Cd5Mg2S7 (No. 160) / HSE06 / unit cell volume (hexagonal axes, Z = 3): 1037 Å³
AuMgP (No. 156) / GGA-PBEsol / unit cell volume: 118.6 Å³ / number of formula units Z: 2
Rh2ZnSe4 (No. 227) / r2SCAN+rVV10 / unit cell volume (56 atoms): 1128 Å³
silicon(IV) oxide (No. 155) / GGA-PBEsol / unit cell volume (hexagonal axes): 435.8 Å³ / number of atoms in the cell: 27
ThPbF6 (No. 174) / r2SCAN+rVV10 / unit cell volume: 131.9 Å³ / number of atoms in the cell: 8 / volume per atom: 16.49 Å³
TcBO4 (No. 141) / r²SCAN / unit cell volume (Z = 4): 209.3 Å³
Pt3Hf (No. 59) / r²SCAN / unit cell volume: 129.6 Å³ / number of formula units Z: 2
Mo3CsSe3 (No. 176) / r2SCAN+rVV10 / unit cell volume (Z = 2): 355.2 Å³ / volume per atom: 25.37 Å³
Ni4La2GeSb3 (No. 99) / r²SCAN / unit cell volume: 195.0 Å³ / number of formula units Z: 1
Cs5P2I (No. 140) / r2SCAN+rVV10 / unit cell volume: 1405 Å³ / number of atoms in the cell: 32 / volume per atom: 43.91 Å³
CuO2 (P42/mnm) / MACE-MPA-0 (machine-learned potential) / unit cell volume: 58.20 Å³ / number of formula units Z: 2 / volume per atom: 9.701 Å³
Ca5Se4Te (No. 87) / WC / unit cell volume: 532.0 Å³ / number of formula units Z: 2
CaC4O4 (I41/amd) / BEEF-vdW / unit cell volume: 508.4 Å³ / number of atoms in the cell: 36
In2Mg3Ge3 (No. 62) / r²SCAN / unit cell volume: 725.8 Å³ / number of formula units Z: 4
IrNb6Ta (No. 200) / r²SCAN / unit cell volume (Z = 1): 141.6 Å³
TaAg3 (Pm-3m) / LDA / unit cell volume (Z = 1): 66.42 Å³